Computed values

DFT (PBEsol) predicts that a (101̄0)-oriented surface of Eu₂PBr (space group R3̄m) (slab thickness = 4.9 Å) has a surface energy of 0.81 J/m2. DFT (PBEsol) gives TiW₃ (space group Immm) a lowest optical phonon at the zone centre (negative if imaginary) of 144.4 cm⁻¹. r2SCAN meta-GGA gives a (1 1 6)-oriented surface of HfNi₂Si₃ (space group I4/mmm) (without spin polarization) a work function of 4.61 eV. TM gives MoNi₅ (space group P6̄2m) a volume of 11.2 Å³/atom. rVV10 gives WPt₃S₈ (space group P3̄m1) a lowest optical phonon at the zone centre (negative if imaginary) of 22.99 cm⁻¹. r2SCAN meta-GGA gives YVO3 (space group Pnma) a bulk modulus of 199 GPa. r2SCAN meta-GGA gives UNiB₄ (space group I4/mmm) a states at the Fermi level of 0.49 per eV per atom. r2SCAN+rVV10 gives CsLiPuCl₆ (space group P3̄1c) a magnetisation of 0.16 T.